1. Pt3S8 (space group R-3): MACE-MPA-0 (machine-learned potential) (remark: doubtful: it relaxed to a cell whose proportions differ from the given one's by over 8%) volume of the unit cell (hexagonal axes) 594.1 Å³, number of atoms in the cell 33, volume per atom 18.00 Å³
2. Cu1 Rb2 S4 Ta1 (space group Fddd): HSEsol volume of the unit cell 1785 Å³, number of formula units Z 8
3. Al1 B2 Sc2 (space group Cmmm): r2SCAN meta-GGA volume of the unit cell 134.7 Å³, number of formula units Z 2, volume per atom 13.47 Å³
4. C16H4Br4N4 (space group P-1): r2SCAN+D3(BJ) volume of the unit cell (Z = 1) 378.1 Å³
5. Mg1 O3 Si1 (space group C2/m): rigid-ion Morse (force field) volume of the unit cell (20 atoms) 203.0 Å³
6. Bi1 Sb5 Tl6 (space group P-4m2): optB88-vdW volume of the unit cell (Z = 1) 487.1 Å³
7. Ir3 Pt1 Si4 Zr2 (space group P-4m2): HISS+SOC volume of the unit cell (10 atoms) 154.3 Å³
8. Pd3Al (space group Pm-3m): DFT (PBEsol) volume of the unit cell 57.04 Å³, number of atoms in the cell 4
9. Li2 S4 Sn1 Zn1 (space group I-4): r2SCAN meta-GGA volume of the unit cell (16 atoms) 340.4 Å³
10. Au3 In2 Sc2 (space group R-3m): N12 volume of the unit cell (hexagonal axes, 21 atoms) 437.2 Å³, volume per atom 20.82 Å³
11. I1 K1 O16 Sr7 Te1 V4 (space group P1): HSEsol volume of the unit cell (Z = 1) 546.0 Å³
12. As4 Ba1 Cs4 O12 Sr3 (space group P3): r2SCAN meta-GGA volume of the unit cell 505.9 Å³, number of atoms in the cell 24
13. Cu3 Li2 Na1 O6 (space group C2/m): r2SCAN meta-GGA volume of the unit cell 239.0 Å³, number of formula units Z 2
14. Mg1 O5 Zn4 (space group Pna21): HSE06 hybrid DFT volume of the unit cell 476.0 Å³, number of atoms in the cell 40, volume per atom 11.90 Å³
15. Sb8Se3Te (space group P3m1): PET-OMat-S (machine-learned potential) volume of the unit cell 357.6 Å³, number of formula units Z 1
16. Li1 Mn1 O4 Ti1 (space group C2/m): r2SCAN+U volume of the unit cell (Z = 4) 300.2 Å³
17. Au4 Bi3 In4 Sn1 (space group Pm): HSEsol volume of the unit cell (Z = 1) 301.0 Å³
18. rock-salt LuN: DFT (PBEsol) volume of the unit cell 103.7 Å³, number of formula units Z 4
19. Cl3 Mn1 (space group P3212): r2SCAN+rVV10 (remark: not the ground state; doubtful: the cells may differ in a second way, such as a distortion that only some of them made, so their differences needn't come from the stated change) volume of the unit cell (Z = 6) 551.7 Å³
20. In4AlP4Sb (space group Imm2): r2SCAN meta-GGA volume of the unit cell (20 atoms) 524.3 Å³
21. S (space group I4/mmm): r2SCAN+D3(BJ)-ATM volume of the unit cell (4 atoms) 88.80 Å³
22. Ag2 Cu1 In1 S4 (space group I-4): PET-OMAD-S (machine-learned potential) volume of the unit cell (16 atoms) 341.7 Å³, volume per atom 21.35 Å³
23. Ga2PAs (space group Pm): GFN1-xTB (tight binding) volume of the unit cell 278.1 Å³, number of formula units Z 3
24. C1 Cu3 Zr3 (space group Fd-3m): r2SCAN meta-GGA volume of the unit cell 1707 Å³, number of atoms in the cell 112
25. Al1 Zr1 (space group Pm-3m): CHGNet 0.3.0 (machine-learned potential) volume of the unit cell 39.09 Å³, number of formula units Z 1
26. In3 Pd3 Pt3 Sc2 Zr1 (space group Imm2): DFT (PBEsol) volume of the unit cell (24 atoms) 414.4 Å³
27. Ba1 Ca1 Zn1 (space group P4/nmm): HSEsol+SOC volume of the unit cell (Z = 2) 214.4 Å³, volume per atom 35.74 Å³
28. Hf1 Mn1 Mo2 (space group P3m1): r2SCAN meta-GGA volume of the unit cell (12 atoms) 200.9 Å³
29. Bi4SO3Te2 (space group C222): SevenNet-l3i5 (machine-learned potential) volume of the unit cell 442.7 Å³, number of formula units Z 2, volume per atom 22.14 Å³
30. Sc2NF (space group R-3m): r2SCAN meta-GGA volume of the unit cell (hexagonal axes, Z = 3) 147.8 Å³
31. Li3 Rh3 Si1 Sn2 Zr3 (space group Imm2): r2SCAN+rVV10 volume of the unit cell (Z = 2) 381.1 Å³
32. Ca2 S3 Se1 Sn2 (space group I4/mmm): PET-MAD-S 1.6+D3(BJ) (machine-learned potential) volume of the unit cell 389.7 Å³, number of formula units Z 2